First-principles data

When the (110) surface of MnN [F-43m] (ending in MnN over MnN) is calculated with r²SCAN, the WF is 4.51 eV.
When a (111)-oriented B2 MgPd surface is calculated with r²SCAN, the WF is 4.02 eV.
We ran r²SCAN+rVV10 on the (10-11) surface of SnAs3 [R-3m] and found that its WF is 4.36 eV.
We ran r²SCAN on a (101)-oriented HfTaSn surface [#139] (terminated by Hf over Ta) and found that its WF is 3.93 eV.